DFT results

compound & symmetry & functional & largest linear electro-optic coefficient at constant strain [pm/V] & maximum clamped EO figure of merit n³r/εr (εr in the field direction) [pm/V] & clamped (n³r)_max [pm/V] \\
\hline
brownmillerite Sr2In2O5 & Ima2 & at 0 K, r²SCAN & 2.93 & 1.38 & 21.8 \\